crystal & space group & method & EPC constant λ at an n-type doping level of 0.1 electrons/atom (r2SCAN) & α²F-weighted log-average phonon energy from r2SCAN with 0.1 excess electrons per atom [meV] & T_c (anisotropic, r2SCAN, 0.1 e⁻/atom doping) [K] & superconducting critical temperature T_c with 0.1 added electrons per atom in r2SCAN [K] \\
\hline
Ga4GeSb2Te & I-42m & r2SCAN & 0.79 & 7.3 & 3.7 & 3.6 \\